First-principles data

* SnZnO2 (space group R3m): DFT (PBE) unit-cell volume (hexagonal axes, 12 atoms) 190.0 Å³, volume per atom 15.83 Å³
* Y3Ru3Zn (space group Cmcm): DFT (r2SCAN) conventional cell volume 577.9 Å³, number of atoms in the cell 28
* Mn2Fe3Pt5 (space group P4/mmm): DFT (PBEsol) (remark: not the ground state) cell volume V (10 atoms) 137.5 Å³, volume per atom 13.75 Å³
* PO2 (space group Cm): r²SCAN+rVV10 unit cell volume (12 atoms) 148.7 Å³, volume per atom 12.39 Å³